bismuthinite (Bi<sub>2</sub>S<sub>3</sub>) (Pnma), Bi<sub>i</sub> center | DD-RSH-CAM | trap level E<sub>t</sub> − E<sub>v</sub> (+3/+1) 1.34 eV | trap depth E<sub>c</sub> − E<sub>t</sub> (+3/+1) 0.59 eV